DFT results

compound; space group; functional; result
ScTiAg₈; No. 83; WC; "unit-cell volume 168.4 Å³; number of formula units Z 1"
Li₃CaHg₂; No. 191; GGA-PBEsol; "conventional cell volume 124.4 Å³; number of atoms in the cell 6; volume per atom 20.74 Å³"
LiSnP; No. 166; r2SCAN+rVV10; "cell volume (hexagonal axes) 367.6 Å³; number of atoms in the cell 18"
D022 niobium trialuminide; -; B3LYP; conventional cell volume (Z = 2) 128.7 Å³